formula, symmetry, case, method, remark, result
Hf2FeGe, P21/m, -, DFT (r2SCAN), -, field gradient Vzz (Fe) 5.31 ×10²¹ V/m²; field gradient's asymmetry (Fe) 0.00; field gradient Vzz (Ge) 7.02 ×10²¹ V/m²; field gradient's asymmetry (Ge) 0.20; quadrupole coupling size (Ge) 33.3 MHz; highest NQR line (Ge) 5.53 MHz
Sr₃Hf₂ZrAs₆, "C2/m, monoclinic", -, DFT (r2SCAN), -, resistivity times mean free path along worst axis 112 ×10⁻¹⁶ Ω m²
MgO, Fm-3m, N on O's site next to Na on Mg's site, hybrid DFT (HSE06), N_O–Na_Mg(+4) may not be converged; shallow levels aren't counted, highest stable charge 4 e
Sb₃O₆TeCl, "Cm, monoclinic", -, hybrid DFT (HSE06), -, computed least direct gap 4.01 eV; computed band gap with spin-orbit coupling 3.63 eV; computed least direct gap with spin-orbit coupling 4.00 eV